{"compound": "LiCaVO4", "space_group": "Cmcm", "method": "r²SCAN", "energy above the convex hull [meV per atom]": 19, "cohesive energy Ec [eV/atom]": 5.69, "crystal density [g/cc]": 3.02}
{"compound": "rhombohedral Cr₈MnAg₃S₁₆", "space_group": "R3m, rhombohedral", "method": "r²SCAN", "D(EF) [per eV per atom]": 0.34}
{"compound": "trigonal ZrGe₂O₆", "space_group": "P-31m, trigonal", "method": "r²SCAN", "static relative permittivity": 20.5}
{"compound": "monoclinic Cu₃PSe₃S", "space_group": "Cm, monoclinic", "system": "holes", "method": "HSE06 + SOC", "Seebeck coefficient (1e+18 cm⁻³ doping, 300 K) [μV K⁻¹]": 447, "Seebeck coefficient (1e+19 cm⁻³ doping, 300 K) [μV K⁻¹]": 260, "Seebeck coefficient (1e+20 cm⁻³ doping, 300 K) [μV K⁻¹]": 126, "Seebeck coefficient (1e+21 cm⁻³ doping, 300 K) [μV K⁻¹]": 62}
{"compound": "tetragonal Al₃Ti", "space_group": "I4/mmm, tetragonal", "system": "dilute limit of In doping", "method": "r²SCAN", "remark": "it replaces Al; with a chemical potential of -0.34 eV for the replaced atom", "E_sol relative to the pure solute element [eV]": 0.36}
{"compound": "AgBS2", "space_group": "I-42d", "method": "r²SCAN", "volume per atom [Å³ per atom]": 16.1}
{"compound": "monoclinic MgSr₂TeO₆", "space_group": "C2/m, monoclinic", "method": "r²SCAN", "formation energy from the elements [eV/atom]": -2.55}
{"compound": "orthorhombic Zr₂As₂TeS", "space_group": "Imm2, orthorhombic", "method": "HSE06", "calculated fundamental gap including spin–orbit effects [eV]": 0.00}